First-principles data

AlNiRuNb (P4mm) by DFT-PBEsol -> volume of the conventional unit cell 54.92 Å³, number of atoms in the cell 4
Mg₂Sr₃BaAs₄ (Cm) by PET-OMAD-S (machine-learned potential) -> volume of the conventional unit cell 582.8 Å³, number of formula units Z 2
Ag₂H₂PCl (Amm2) by PBE+D3(BJ) -> volume of the conventional unit cell 181.5 Å³, number of atoms in the cell 12, volume per atom 15.13 Å³
tungsten mononitride (P6₃mc) by TPSS -> volume of the conventional unit cell 46.97 Å³, number of formula units Z 2
Ga₃AlSiO₈ (Cm) by DFT-PBEsol -> volume of the conventional unit cell (26 atoms) 265.9 Å³, volume per atom 10.23 Å³
CdPbSSe (P3m1) by DFT-r2SCAN -> volume of the conventional unit cell 100.2 Å³, number of atoms in the cell 4, volume per atom 25.04 Å³
Mo₂Sr₂NO₅ (P4/mmm) by DFT-PBEsol -> volume of the conventional unit cell (Z = 1) 123.0 Å³
NiAg₂Cl₆ (C2/m) by r²SCAN+rVV10 -> volume of the conventional unit cell (Z = 2) 399.4 Å³
ZrRuP2 (Pmn21) by r²SCAN+rVV10 -> volume of the conventional unit cell (Z = 2) 129.0 Å³
Cu2ScAlO4 (C2/m) by MACE-MPA-0 (machine-learned potential) -> volume of the conventional unit cell 186.9 Å³, number of formula units Z 2, volume per atom 11.68 Å³
L12 InAg₃ by LAK -> volume of the conventional unit cell (Z = 1) 82.09 Å³
VWNb₂O₈ (Cmm2) by SevenNet-l3i5 (machine-learned potential) -> volume of the conventional unit cell (Z = 2) 292.6 Å³